First-principles data

crystal & symmetry & case & method & result \\
\hline
BaTm$_2$S$_4$ & Pnma & at 300 K & r2SCAN+rVV10 & phonon thermal conductivity 4.0 W m-1 K-1; k$_L$ (no isotope scattering) 4.0 W m-1 K-1; κ$_{lat}$ (grain size 100 nm) 2.5 W m-1 K-1; lattice component of thermal diffusivity 2.6 mm²/s; C$_V$ 1.57 MJ/(m³ K); anharmonic phonon linewidth as a percentage of phonon frequency (weighted by heat capacity) 1.6 \\
Zr$_2$AuGa$_3$ & Cm & - & r²SCAN & real part ε$_1$ of the complex permittivity for 633 nm light 6.5; Im(ε) at 633 nm 20 \\